Computed values

TaTiNbOx glass (Ta:Ti:Nb = 50:42:8) was studied in r2SCAN+rVV10 (remark: a learned potential made the glass; this method failed its lab check; its conductivities tend to be low), where its thermal conductivity at room temperature from Allen-Feldman theory equals 0.795 W m⁻¹ K⁻¹ and its thermal diffusivity at room temperature equals 0.343 mm²/s.
Within HSE06, the point defect Ag_{i} in ZrO glass (atomic ratio Zr:O = 33.3:66.7) (mean value for the sites sampled) (remark: this method missed its lab check; a learned potential made the glass; often inside a band) is found to have an ε_vert(+2→+3) − E_VBM of -0.32 eV, an unrelaxed charge transition level, energy below E_CBM, +2 → +3 in the +2 geometry of 5.60 eV, an ε_vert(+1→+2) − E_VBM of 0.01 eV and an unrelaxed charge transition level, energy below E_CBM, +1 → +2 in the +1 geometry of 5.25 eV.
tetragonal SrMg6Al2 (P4/mmm) ((001) plane strained biaxially by +0.75%) was studied in r2SCAN, where its length of lattice vector a equals 4.647 Å, its unit cell dimension c equals 10.17 Å, its density equals 2.174 g/cc, its mean distance to the closest neighbouring atom equals 2.936 Å, its shortest Sr–X distance (X in the first shell) equals 3.534 Å and its longest Sr–neighbour distance in the first coordination sphere equals 3.739 Å.
Within r2SCAN + spin-orbit coupling, monoclinic BaNb3O7N (Cm) is found to have a r2SCAN+SOC band gap of 1.83 eV.
Interstitial H in LiCa7Ge3H3 (Pnma) was studied in HSE06, where its transition level ε(+/−) measured from the VBM equals 0.54 eV and its transition level ε(+/−) measured down from the CBM equals 0.70 eV.
orthorhombic Ti3TaCo4Ga4 (Pmm2) was studied in HISS, where its theoretical band gap equals 0.00 eV.
Within r2SCAN, rhombohedral CaB2TeO6 (R-3) is found to have an energy separation between the two highest valence bands of 1.55 eV.
cubic Ca12Pd6Sn (Im-3) was studied in r2SCAN, where its cell volume per atom equals 28.3 Å³ per atom.